Computed values

Q: What does r2SCAN+rVV10 give for L12 zirconium trialuminide (Pm-3m, no. 221) (partner: Al(001))?
A: The r2SCAN+rVV10 work of adhesion Wad with Al(001) is 2.40 J m-2 and the wetting ratio with the aluminum (001) surface calculated using r2SCAN with the rVV10 van der Waals correction is 0.98.